Task: estimate the DFT-PBEsol result for Li2CN2 (I4/mmm) (at 9 GPa).
Answer: CBM effective mass 0.66 m₀

As measured, In2O3 (cubic, Ia-3) has an electron mass of 0.3 m_e.
Q: What does DFT-PBEsol give for corundum-type In2O3 (R-3c)?
A: The CBM effective mass is 0.16 m₀.